Computed values

r2SCAN gives TaHfC2 in R3m a D(E) averaged from about 0.2 eV below to about 0.2 eV above EF of 0.408 states/eV per atom, a Fermi velocity averaged over the Fermi surface of 4.207 10⁵ m/s, a direction-averaged Drude plasma frequency of 4.218 eV, a bare in-plane plasma frequency ωp,ab of 4.768 eV, a Drude plasma energy ħω_p along the c axis of 2.812 eV and a (ρλ)_avg over directions of 12.69 10⁻¹⁶ Ω m². r2SCAN gives the (010) surface of ordered Cs0.75Na0.25Pb in Cmcm (Cs termination above 2 Pb) a calculated surface electronic gap of 0.39 eV. rev-vdW-DF2 gives B3N2P in R32 an elastic tensor component C13 of 10.78 GPa, an elastic tensor component C33 of 24.98 GPa, an elastic tensor component C44 of 1.69 GPa and a polycrystalline Poisson's ratio ν (Hill average) of 0.217. r2SCAN gives ScPd2AgGa2 in P-3m1 an electronic DOS at the Fermi energy of 0.42 per eV per atom.